Calculated properties

We ran DFT-PBEsol on TiMnFe$_4$ [F$\bar{4}$3m, #216] and found that its net spin moment is 1.60 μB per atom.
When PbUS$_3$ [Pnma, #62] is calculated with r²SCAN+rVV10, the net spin moment is 0.40 μB per atom.
We ran DFT (r2SCAN) on Eu$_2$ZnAl$_7$ [P4mm, #99] and found that its net spin moment is 1.40 μB per atom.
We ran DFT (r2SCAN) on LaNiIO$_6$ [P312, #149] and found that its net spin moment is 0.00 μB per atom.
We ran r²SCAN+U on KBaFeWO5F [Imm2] and found that its net spin moment is 0.00 μB per atom.
When Cs$_2$BaCu$_2$F$_7$ [I4/mmm, #139] is calculated with r²SCAN+U, the net spin moment is 0.00 μB per atom.
We ran DFT (r2SCAN) on spinel tricobalt tetrasulfide and found that its net spin moment is 0.00 μB per atom.
When FeCo$_3$Pt [P2$_1$/m, #11] (-1.5% biaxial strain parallel to (001)) is calculated with DFT (r2SCAN), the net spin moment is 1.73 μB per atom.
When CrMnAs [P4/nmm, #129] is calculated with DFT-PBEsol (remark: doubtful), the net spin moment is 0.59 μB per atom.
We ran r²SCAN+U+rVV10 on Mn$_3$Sb$_5$O$_9$I$_3$ [P$\bar{1}$, #2] and found that its net spin moment is 0.00 μB per atom.
We ran DFT (r2SCAN) on K$_3$NaIrO$_6$ [R$\bar{3}$c, #167] and found that its net spin moment is 0.00 μB per atom.
We ran r²SCAN+rVV10 on ScIn3Se6 [R3m] and found that its net spin moment is 0.00 μB per atom.